When Cu2Fe3PdO8 [No. 166] is calculated with DFT-HSE06, the calculated least direct gap is 0.69 eV.
We ran DFT-HSE06 on CaCrO2I [No. 12] and found that its calculated least direct gap is 3.53 eV and its calculated band gap with spin-orbit coupling is 3.49 eV.
We ran DFT-HSE06 on SmWN3 [No. 33] (remark: 4f levels left out) and found that its calculated least direct gap is 1.95 eV.
We ran r2SCAN+U on ZnNiGe2O6 [No. 15] and found that its calculated least direct gap is 2.63 eV.